DFT results

Q: What does r²SCAN give for La₁₂Si₅Bi [Immm, No. 71]?
A: The elastic stiffness constant C44 is 18.4 GPa, the elastic stiffness constant C55 is 20.6 GPa and the elastic stiffness constant C66 is 22.4 GPa.

Q: What does r²SCAN give for a neutral vacancy on the sulfur sublattice (V(S)) in PdS₂O₇ [P2₁/c, No. 14] (4e (0.28, 0.69, 0.58), S-rich environment)?
A: The ΔEf is 7.56 eV.

Q: What does r²SCAN give for the (101̄1) Bi₆SeO₁₂ surface [R3̄, No. 148] (outermost layer O, subsurface Bi)?
A: The workfunction is 5.24 eV.

Task: estimate the r²SCAN+rVV10 result for praseodymium bromide (Pr₂Br₅) [P2₁/m, No. 11] (remark: without LO-TO splitting).
Answer: highest phonon wavenumber at q = 0 (without LO–TO splitting) 182 cm⁻¹

Q: What does optB88-vdW give for AlPTe₃Se [P1, No. 1]?
A: The cell volume per atom is 31.1 A^3/atom.

Task: estimate the r²SCAN result for bismuth oxide (Bi₃O₅) [P1̄, No. 2].
Answer: CBM effective mass 1.30 m0

Q: What does r²SCAN+rVV10 with HSE06 band edges give for PrB₆(111) on top of GeSe(100) (remark: this method failed a lab check: a barrier's change between two metals on one substrate; 4f levels left out)?
A: The ΦBn is 0.617 eV and the ΦBp is 0.714 eV.

Q: What does r²SCAN shifted to the HSE06 gap give for BiNF₃ [C2/c, No. 15]?
A: The refractive index at 589 nm in a direction 32° from the a axis is 1.61, the principal refractive index at 589 nm (axis inclined 46° to c) is 1.64 and the refractive index along the b axis at 589 nm is 1.71.

Q: What does r²SCAN+rVV10 give for W₅Si₃(100) grown on BaHI(001) (remark: this method failed a lab check: work of separation)?
A: The work of interfacial separation is 0.72 J/m2.

Task: estimate the r²SCAN+rVV10 result for cesium sodium silver chloride (CsNaAg₂Cl₄) [I222, No. 23].
Answer: CBM effective mass 0.63 m0

Task: estimate the r²SCAN+D3(BJ) result for CF₃I [Cmce, No. 64] (remark: without LO-TO splitting).
Answer: highest phonon wavenumber at q = 0 (without LO–TO splitting) 1171 cm⁻¹

Task: estimate the r²SCAN result for hafnium niobium carbide (Hf₂Nb₂C₃) [C2/m, No. 12].
Answer: compression modulus 217 GPa

Q: What does r²SCAN+rVV10 give for barium thulium telluride (BaTm₂Te₄) [Pnma, No. 62] (remark: 4f levels left out)?
A: The calculated band gap is 1.03 eV.

Q: What does r²SCAN give for the (0 1 0) intermetallic Y₃Pd₃InAl₂ surface [Amm2, No. 38] (outermost layer Al, subsurface YPdIn)?
A: The workfunction is 4.07 eV.

Q: What does r²SCAN give for orthorhombic perovskite CaVO₃ (remark: not an altermagnet)?
A: The degree of spin polarisation of a current flowing in the best direction is 0.00 %, the maximum altermagnetic spin splitting is 0.00 eV and the average altermagnetic spin splitting is 0.000 eV.

Q: What does r²SCAN give for lead mercury fluoride (PbHg₂F₈) [I4̄2m, No. 121]?
A: The non-SOC r2SCAN band gap is 0.75 eV.